With DFT-r2SCAN, we obtain for GaZnTiSc [F-43m, #216] a formation energy relative to the convex hull of 79 meV atom⁻¹, an E_coh per atom of 3.69 eV per atom, a total density of states (TDOS) at E_F of 0.39 per eV per atom, a bare linear specific-heat coefficient γ_b of 3.64 mJ/(mol K²) and a volumetric mass density of 5.55 g/cc. With r²SCAN+rVV10, we obtain for KMo3S3 [P63/m] a formation energy relative to the convex hull of 0.0 meV atom⁻¹, an E_coh per atom of 4.96 eV per atom, a total density of states (TDOS) at E_F of 0.007 per eV per atom, a bare linear specific-heat coefficient γ_b of 0.112 mJ/(mol K²) and a volumetric mass density of 4.85 g/cc. Calculations on C22H12Br4FeO2S16 [P1, #1] with r²SCAN+rVV10 yield a formation energy relative to the convex hull of 229 meV atom⁻¹, an E_coh per atom of 4.61 eV per atom, a total density of states (TDOS) at E_F of 0.11 per eV per atom, a bare linear specific-heat coefficient γ_b of 15.4 mJ/(mol K²) and a volumetric mass density of 2.23 g/cc. Calculations on AlZn3Cu4 [Im-3m, #229] with r²SCAN, harmonic yield an edge wavenumber ratio ν_high/ν_low for the first gap in the r2SCAN lattice vibration spectrum (1 in the absence of a gap) of 1.23, a r2SCAN zero-point vibrational energy of 30.3 meV atom⁻¹ and a DFT (r2SCAN) vibrational entropy at T = 298 K of 275.2 J/(mol K). With r²SCAN+rVV10, we obtain for Y3Se [P-6m2] a formation energy relative to the convex hull of 88 meV atom⁻¹, an E_coh per atom of 4.87 eV per atom, a total density of states (TDOS) at E_F of 0.64 per eV per atom, a bare linear specific-heat coefficient γ_b of 6.08 mJ/(mol K²) and a volumetric mass density of 4.91 g/cc. With DFT-r2SCAN, we obtain for Ni4Co5Cr2 [C2/m, #12] a formation energy relative to the convex hull of 126 meV atom⁻¹, an E_coh per atom of 4.37 eV per atom, a total density of states (TDOS) at E_F of 0.88 per eV per atom, a bare linear specific-heat coefficient γ_b of 22.7 mJ/(mol K²) and a volumetric mass density of 8.60 g/cc. With PBEsol+DMFT, we obtain for Rh2NbMg [P4/mmm, #123] a Sommerfeld coefficient γ of 9.104 mJ/(mol K²). Calculations on Ta4Mo [R-3m] with PBEsol+DMFT yield a Sommerfeld coefficient γ of 14.425 mJ/(mol K²).